{"compound": "Ga2NTi3", "space_group": "P4132", "system": "boron interstitial (B_i)", "method": "r2SCAN", "binding energy of a single interstitial B atom [eV]": -2.11, "ΔV_rel(B_i) [Å3]": 8.7, "ΔM_tot of the cell on adding one B atom [μB]": 0.00}